Simulation summary

Compound & Symmetry & System & Method & Remark & Result \\
\hline
MnPd5Cu6 & Immm & - & r²SCAN & - & electrons per atom (filled shells, Mn 3d) 5.4; band centre from the Fermi level (filled shells, Mn 3d) -3.30 eV; electrons per atom (filled shells, Pd 4d) 9.5; band centre from the Fermi level (filled shells, Pd 4d) -2.78 eV; electrons per atom (filled shells, Cu 3d) 9.8; band centre from the Fermi level (filled shells, Cu 3d) -2.39 eV \\
InVO4 & Cmcm & electrons & HSE06 + spin-orbit coupling & - & Seebeck coefficient at 900 K (doping 1e+18 per cm³) -796 μV/K; Seebeck coefficient at 900 K (doping 1e+19 per cm³) -598 μV/K; Seebeck coefficient at 900 K (doping 1e+20 per cm³) -400 μV/K; Seebeck coefficient at 900 K (doping 1e+21 per cm³) -208 μV/K \\
CuIn5Te8 & C2 & - & r2SCAN+rVV10 & - & hole mass (along a) 0.27 m_e; hole mass (along b) 0.72 m_e; hole mass (along c) 2.7 m_e \\
Nb₄ZnC₂P & P-6m2 & - & MACE-MPA-0 (machine-learned potential) & without LO-TO splitting & highest zone-center phonon 522 cm⁻¹ \\
HfTi₂Se₄ & C2/m & - & r²SCAN & - & formation energy -1.36 eV per atom \\
YVF₅ & C2/c & - & r2SCAN+U & - & elastic constant (C11) 212 GPa; elastic constant (C12) 27.9 GPa; elastic constant (C13) 65.8 GPa; elastic constant (C22) 166 GPa; elastic constant (C23) 72.6 GPa; elastic constant (C33) 135 GPa \\
bilayer of ScOBr & - & - & r2SCAN+rVV10 & this method failed a lab check: normal stiffness & normal stiffness 38.7 GPa/nm \\
K₂PCl₅ & I4mm & - & r2SCAN+rVV10 & - & electron mass (in the ab plane) 0.62 m_e; electron mass (along c) 0.92 m_e \\
barium zirconate & I4/mcm & barium-on-zirconium antisite & HSE & - & transition level above valence band (0/-2) 1.49 eV; transition level below conduction band (0/-2) 3.21 eV \\
nickel diselenite & C2/c & - & r2SCAN+U shifted to the HSE06 gap & - & refractive index at long wavelengths 1.99; electronic permittivity 3.97; refractive index at 589 nm 2.04; birefringence at long wavelengths 0.235; birefringence at 589 nm 0.264; Abbe number 28 \\
Bi₂Ge₃Te₆ & R-3m & conduction electrons & r2SCAN + spin-orbit coupling & The undoped crystal's own electrons and holes change the coefficient by 10 μV/K or more up to 10¹⁹ per cm³ at 300 K, up to 10¹⁹ at 600 K and up to 10²⁰ at 900 K, and the second set's often at heavier doping and lower temperature too. Those values, of which some even have their sign reversed, hang on the gap, and on giving electrons and holes the same relaxation time. r2SCAN usually makes a gap too narrow. HSE06 gives these bands a gap of 0.19 eV & Seebeck coefficient at 300 K (doping 1e+19 per cm³) -161 μV/K; Seebeck coefficient at 300 K (doping 1e+20 per cm³) -44 μV/K \\
monoclinic zirconia & P2₁/c & substitutional magnesium impurity at the zirconium site complexed with a substitutional hafnium impurity at the zirconium site & r²SCAN & - & lowest energy found relative to the nearest pair (charge -2, 4.56 Å apart) 0.00 eV \\